{"formula": "trigonal Cd₃Se₂Te", "sg": "P3m1", "case": "(0001) plane strained biaxially by +3%, remaining dimensions unchanged", "xc": "SevenNet-0 (machine-learned potential)", "lowest zone-center optical phonon frequency (negative if imaginary) [cm^-1]": 19.84}
{"formula": "tetragonal La₂Ir₄InSi₃", "sg": "P4̄m2", "xc": "r²SCAN", "avg. Bader vol. (La) [Å3]": 19.7, "avg. Bader vol. (Ir) [Å3]": 23.1, "avg. Bader vol. (In) [Å3]": 16.1, "avg. Bader vol. (Si) [Å3]": 12.5}
{"formula": "tetragonal CrTiNbO₆", "sg": "P4₂nm", "xc": "r²SCAN+U", "paramagnetic Curie–Weiss temperature [K]": -18}
{"formula": "orthorhombic W₂Mo", "sg": "Cmmm", "xc": "GGA-PBEsol", "lowest zone-center optical phonon frequency (negative if imaginary) [cm^-1]": 123.2}
{"formula": "Mg4VPd15", "sg": "P4/mmm", "xc": "r²SCAN", "modulus of rigidity (G) [GPa]": 48.4, "Young modulus [GPa]": 131, "lateral contraction ratio ν": 0.35, "calculated density [g cm⁻³]": 9.63, "bulk modulus [GPa]": 150, "universal anisotropy index (5G_V/G_R + K_V/K_R − 6)": 1.6}
{"formula": "triclinic C₂₈H₃₄N₈O₈S₂", "sg": "P1̄", "xc": "r²SCAN+rVV10", "NN H–N separation [angstrom]": 1.01, "NN C–H separation [angstrom]": 1.08, "shortest N–N bond length [angstrom]": 1.26, "NN C–N separation [angstrom]": 1.33, "NN C–O separation [angstrom]": 1.35, "shortest C–C bond length [angstrom]": 1.38}
{"formula": "rhombohedral FePbF₆", "sg": "R3̄", "xc": "GGA-PBEsol", "enthalpy of formation [eV atom⁻¹]": -2.11}
{"formula": "hexagonal Ti₂At₃Cl₃", "sg": "P6̄2m", "xc": "r²SCAN+rVV10", "electron effective mass m* [mₑ]": 6.70}